Calculated properties

With r2SCAN+U, we obtain for MnPtGeO6 (space group P-31c, #163) a formation enthalpy of -1.4 eV/atom. Calculations on BaZnO2 (space group Cmcm) with HSE yield a calculated E_g (direct) of 3.87 eV and a calculated band gap with SOC of 3.87 eV.